Computed values

With r2SCAN+rVV10, we obtain for trigonal Ba2SnTe3 (space group P-3m1) a ratio of bulk modulus to shear modulus of 1.84, a longitudinal wave velocity of 3.38 km/s, a speed of sound (transverse waves) of 1.90 km/s, an average speed of sound of 2.11 km/s, a Debye temperature of 185 K and an amorphous limit of the lattice thermal conductivity of 0.34 W/(m·K).

Calculations on hexagonal CuZn7 (space group P-6m2) with r²SCAN (remark: metallic, and in good metals electrons carry most of the heat) yield a ratio of bulk modulus to shear modulus of 1.76, a longitudinal wave velocity of 4.83 km/s, a speed of sound (transverse waves) of 2.75 km/s, an average speed of sound of 3.05 km/s, a Debye temperature of 381 K and an amorphous limit of the lattice thermal conductivity of 1.0 W/(m·K).

With r²SCAN, we obtain for rhombohedral HfTiZn17 (space group R3m) (remark: metallic, and in good metals electrons carry most of the heat) a ratio of bulk modulus to shear modulus of 1.65, a longitudinal wave velocity of 4.85 km/s, a speed of sound (transverse waves) of 2.80 km/s, an average speed of sound of 3.11 km/s, a Debye temperature of 380 K and an amorphous limit of the lattice thermal conductivity of 0.98 W/(m·K).

Calculations on orthorhombic SrErCuS3 (space group Cmcm) with r²SCAN yield a ratio of bulk modulus to shear modulus of 3.27, a longitudinal wave velocity of 4.04 km/s, a speed of sound (transverse waves) of 1.88 km/s, an average speed of sound of 2.12 km/s, a Debye temperature of 228 K and an amorphous limit of the lattice thermal conductivity of 0.56 W/(m·K).

With r²SCAN, we obtain for monoclinic Zr4Zn2In5 (space group P2/m) (remark: metallic, and in good metals electrons carry most of the heat) a ratio of bulk modulus to shear modulus of 1.67, a longitudinal wave velocity of 4.77 km/s, a speed of sound (transverse waves) of 2.75 km/s, an average speed of sound of 3.05 km/s, a Debye temperature of 330 K and an amorphous limit of the lattice thermal conductivity of 0.75 W/(m·K).

With r²SCAN, we obtain for Sr3Ca3Ag4 (space group Amm2) (remark: metallic, and in good metals electrons carry most of the heat) a ratio of bulk modulus to shear modulus of 2.39, a longitudinal wave velocity of 3.29 km/s, a speed of sound (transverse waves) of 1.70 km/s, an average speed of sound of 1.91 km/s, a Debye temperature of 179 K and an amorphous limit of the lattice thermal conductivity of 0.37 W/(m·K).

Calculations on Ba3BiFe2O8 (space group P-3m1) with r2SCAN+U yield a ratio of bulk modulus to shear modulus of 2.27, a longitudinal wave velocity of 4.73 km/s, a speed of sound (transverse waves) of 2.49 km/s, an average speed of sound of 2.79 km/s, a Debye temperature of 325 K and an amorphous limit of the lattice thermal conductivity of 0.83 W/(m·K).

Calculations on orthorhombic LaRhAl (space group Pnma) with r²SCAN (remark: metallic, and in good metals electrons carry most of the heat) yield a ratio of bulk modulus to shear modulus of 3.75, a longitudinal wave velocity of 4.16 km/s, a speed of sound (transverse waves) of 1.85 km/s, an average speed of sound of 2.08 km/s, a Debye temperature of 225 K and an amorphous limit of the lattice thermal conductivity of 0.57 W/(m·K).